{"formula": "Ge2Ir2Np", "sg": "C2/m", "xc": "DFT (r2SCAN)", "unit cell volume [Å³]": 193.7, "number of formula units Z": 2}
{"formula": "CrFe3S6", "sg": "R-3", "xc": "MACE-MPA-0 (machine-learned potential)", "unit cell volume (hexagonal axes, 30 atoms) [Å³]": 463.0, "volume per atom [Å³]": 15.43}
{"formula": "RbBaCrF6", "sg": "Imma", "xc": "r²SCAN+U", "unit cell volume (Z = 4) [Å³]": 649.1, "volume per atom [Å³]": 18.03}
{"formula": "Cs2NaO9Ta3", "sg": "P-3m1", "xc": "MACE-MPA-0+D3(BJ) (machine-learned potential)", "unit cell volume [Å³]": 202.8, "number of formula units Z": 1}
{"formula": "YPtBi", "sg": "F-43m", "xc": "LDA+U", "unit cell volume [Å³]": 287.9, "number of atoms in the cell": 12}
{"formula": "KAuSe2O8", "sg": "P-1", "xc": "DFT (PBEsol)", "unit cell volume (12 atoms) [Å³]": 222.4, "volume per atom [Å³]": 18.54}
{"formula": "D022 Al3Ta", "xc": "r²SCAN+D4", "unit cell volume [Å³]": 124.2, "number of formula units Z": 2}
{"formula": "Ag2I4Te", "sg": "I4/m", "xc": "DFT (r2SCAN)", "unit cell volume (Z = 2) [Å³]": 522.5}
{"formula": "CdS4SiSr", "sg": "I-4", "xc": "r²SCAN+rVV10", "unit cell volume (14 atoms) [Å³]": 328.2}
{"formula": "Hf3N4Ti", "sg": "Pm-3m", "xc": "DFT (PBE)", "unit cell volume [Å³]": 90.29, "number of atoms in the cell": 8, "volume per atom [Å³]": 11.29}
{"formula": "Ge2Ni3PdSi2", "sg": "Pm", "xc": "DFT (PBE)", "unit cell volume [Å³]": 109.9, "number of formula units Z": 1, "volume per atom [Å³]": 13.73}
{"formula": "Pt7Sc4Si2", "sg": "Pbam", "xc": "DFT (r2SCAN)", "unit cell volume [Å³]": 422.0, "number of formula units Z": 2}
{"formula": "SrNbAsS6", "sg": "P312", "xc": "SevenNet-0 (machine-learned potential)", "unit cell volume (9 atoms) [Å³]": 224.2, "volume per atom [Å³]": 24.92}
{"formula": "hexagonal close-packed Tl", "xc": "BLYP", "unit cell volume [Å³]": 71.30, "number of atoms in the cell": 2}
{"formula": "Co7Fe", "sg": "Im-3m", "xc": "revTPSS", "unit cell volume [Å³]": 171.5, "number of atoms in the cell": 16}
{"formula": "Cu16InAl15Se16S16", "sg": "C2", "xc": "r²SCANh", "unit cell volume [Å³]": 2572, "number of formula units Z": 2, "volume per atom [Å³]": 20.09}